{"compound": "intermetallic La2Lu5Pd4", "space_group": "I4/mmm, No. 139", "system": "element: La", "method": "a learned potential, harmonic, at constant volume, without any electrons' part, on a structure that the potential relaxed and DFT didn't", "harmonic phonon heat capacity at 298 K calculated with a machine-learned potential [J/(mol K)]": 271}
{"compound": "intermetallic FeCoAu2", "space_group": "P4mm, No. 99", "method": "PET-OMat, harmonic, at constant volume, on a structure that the potential relaxed and DFT didn't", "harmonic phonon heat capacity at 298 K calculated with a machine-learned potential [J/(mol K)]": 95.2}
{"compound": "antifluorite Be2C", "method": "a learned potential, harmonic, at constant volume, without any electrons' part, on a structure that the potential relaxed and DFT didn't", "harmonic phonon heat capacity at 298 K calculated with a machine-learned potential [J/(mol K)]": 37.2, "measured": "heat capacity = 41.97 J/(mol K) (CaF2 type)"}
{"compound": "zinc tin fluoride ZnSnF4", "space_group": "Cmc21, No. 36", "method": "a learned potential, harmonic, at constant volume, without any electrons' part, on a structure that the potential relaxed and DFT didn't", "harmonic phonon heat capacity at 298 K calculated with a machine-learned potential [J/(mol K)]": 132.6}